DFT results

compound & symmetry & system & method & remark & result \\
\hline
monoclinic Ho7Au2Te2 & C2/m & - & DFT-r2SCAN & - & states at the Fermi level per eV per atom of its element (Ho 5d) 0.74; states at the Fermi level per eV per atom of its element (Au 5d) 0.067; states at the Fermi level per eV per atom of its element (Te 5s) 0.009; states at the Fermi level per eV per atom of its element (Te 5p) 0.046 \\
tetragonal Cs3Ca2At2Br5 & I4/mmm & - & r2SCAN+rVV10 & - & electrons per atom (filled shells, Cs 5p) 6.0; band centre from the valence band top (filled shells, Cs 5p) -7.19 eV; electrons per atom (filled shells, At 6p) 5.7; band centre from the valence band top (filled shells, At 6p) -0.41 eV; electrons per atom (filled shells, Br 4p) 5.8; band centre from the valence band top (filled shells, Br 4p) -1.91 eV \\
orthorhombic TiNbPd4 & Pmmm & - & DFT-r2SCAN & - & mean interband ε2 from 800 to 2500 nm 30 \\
triclinic La2MnCrO6 & P-1 & - & DFT-HSE06 & - & calculated band gap 2.57 eV \\
tetragonal NaHoWO4(SeO4) & I-4 & - & DFT-r2SCAN & 4f levels left out & calculated least direct gap 4.87 eV; calculated band gap with spin-orbit coupling 4.81 eV; calculated least direct gap with spin-orbit coupling 4.84 eV \\
Y3AlSi5ON10 & P2 & site: Y1 & r2SCAN+U, at the ground state's structure & - & estimated depth of Ce³⁺'s 5d level below the conduction band 0.61 eV \\
tetragonal dizirconium silicide & P4/nmm & - & PET-MAD-S 1.6 (machine-learned potential) & - & elastic constant C44 62.27 GPa; Poisson's ratio (Hill average) 0.309; longitudinal speed of sound in a polycrystal 5.438 km/s; transverse speed of sound in a polycrystal 2.858 km/s; elastic Debye temperature 351.6 K \\
rhombohedral nickel(II) tellurite & R-3 & - & r2SCAN+rVV10 & - & volume 14.2 Å³/atom \\
tetragonal rhenium nitride tetrachloride & I4 & hole-type charge carriers & HSE06 with spin–orbit coupling & - & highest power factor over relaxation time (300 K) 31 ×10¹⁰ W/(m K² s); highest power factor over relaxation time (600 K) 45 ×10¹⁰ W/(m K² s); highest power factor over relaxation time (900 K) 46 ×10¹⁰ W/(m K² s) \\
Bi2OF4 & C2/c & - & r2SCAN+rVV10 & - & energy of formation -2.40 eV/atom \\
YBiS3 & P21/m & - & HSE06 with spin–orbit coupling & - & undoped Seebeck coefficient (best conducting, 900 K) -494 μV/K; undoped Seebeck coefficient (second, 900 K) 489 μV/K; undoped Seebeck coefficient (third, 900 K) 1029 μV/K \\
Cs3InCr2Cl9 & P-3m1 & - & r2SCAN+U+rVV10 & - & calculated band gap 0.00 eV \\